At the r2SCAN with spin–orbit coupling level, D023 Pd$_{3}$Tl (remark: The undoped crystal's own electrons and holes change the coefficient by 10 μV/K or more up to 10²¹ per cm³ at 300 K, up to 10²¹ at 600 K and up to 10²¹ at 900 K, and the second set's often at heavier doping and lower temperature too. Those values, of which some even have their sign reversed, hang on the overlap, and on giving electrons and holes the same relaxation time) shows an intrinsic thermopower at 300 K with a scattering rate proportional to the density of states of -23 μV/K, an intrinsic thermopower at 600 K with a scattering rate proportional to the density of states of -39 μV/K and an intrinsic thermopower at 900 K with a scattering rate proportional to the density of states of -44 μV/K.
According to r2SCAN with spin–orbit coupling, Ag$_{2}$In$_{2}$Se$_{6}$Si in Cc (remark: The undoped crystal's own electrons and holes change the coefficient by 10 μV/K or more up to 10¹⁸ per cm³ at 900 K, and the second set's often at heavier doping and lower temperature too. Those values hang on the gap, and on giving electrons and holes the same relaxation time. r2SCAN usually makes a gap too narrow. HSE06 gives these bands a gap of 1.41 eV) has an intrinsic thermopower at 600 K with a scattering rate proportional to the density of states of -737 μV/K and an intrinsic thermopower at 900 K with a scattering rate proportional to the density of states of -481 μV/K.